V7Ge (vanadium germanide) (Pm-3) / r2SCAN / energy of formation -0.2 eV per atom
Li2LaPrO2Se2 (P4mm) / r2SCAN / energy of formation -2.6 eV per atom
filled skutterudite LaRu4Sb12 / revPBE+D3 / energy of formation -0.4 eV per atom
La2MnPt3As4 (lanthanum manganese platinum arsenide) (P-4m2), ferromagnetic order / WC (remark: doubtful: it includes the strain energy of another functional's geometry) / energy of formation -0.8 eV per atom
intermetallic Ba3Zn2In3 (C2/m) / r2SCAN / energy of formation -0.4 eV per atom
Ca6In2O (calcium indium oxide) (Fm-3m) / r²SCAN+D3(BJ)-ATM / energy of formation -1.0 eV per atom
Na4CdN2 (sodium cadmium nitride) (R-3m) / HSE06 (remark: doubtful: it includes the strain energy of another functional's geometry) / energy of formation 0.2 eV per atom
ordered Rb0.5K0.5NaSe0.5S0.5 (Imm2) / r²SCAN+SOC / energy of formation -1.3 eV per atom
ordered Ge0.75Sn0.25Te (R-3m) / optB86b-vdW (remark: doubtful: it includes the strain energy of another functional's geometry) / energy of formation -0.2 eV per atom
intermetallic Fe2Ir9Zn (P4/mmm) / r2SCAN / energy of formation 0.0 eV per atom
intermetallic Y6Ir5Zn (Immm) / r2SCAN / energy of formation -0.8 eV per atom
ordered PbSn0.5Ge0.5Te2 (Cm) / r²SCAN+rVV10 / energy of formation -0.3 eV per atom
ScNbOSe3 (P-1) / r²SCAN+rVV10 / energy of formation -1.8 eV per atom
GaB3As2BiSb (Cm) / HSE06 / energy of formation 0.4 eV per atom
Ba3BeN2Se (P4/mmm) / LAK / energy of formation -1.0 eV per atom
Y8InSe4 (yttrium indium selenide) (I4/m) / r²SCAN+rVV10 / energy of formation -1.3 eV per atom